Simulation summary

formula; symmetry; method; electron effective mass [m0]
KIBrF; R3m, No. 160; r2SCAN+rVV10; 0.67